r2SCAN run on orthorhombic intermetallic YZr3Ir2 [Pmc21] finished: L* (CIELAB colour) = 74, CIELAB a* = 1, b* coordinate in CIELAB colour space = 4, colour coordinate C* (CIELAB) = 4
r2SCAN run on tetragonal protactinium platinum beryllium silicide Pa2Pt4BeSi3 [P-4m2] finished: L* (CIELAB colour) = 79, CIELAB a* = -1, b* coordinate in CIELAB colour space = 13, colour coordinate C* (CIELAB) = 13
r2SCAN run on monoclinic intermetallic AgZnAl2 [C2/m] finished: L* (CIELAB colour) = 90, CIELAB a* = 2, b* coordinate in CIELAB colour space = 0.00, colour coordinate C* (CIELAB) = 3
r2SCAN run on hexagonal hafnium niobium boride HfNb2B6 [P6/mmm] finished: L* (CIELAB colour) = 81, CIELAB a* = 2, b* coordinate in CIELAB colour space = 16, colour coordinate C* (CIELAB) = 16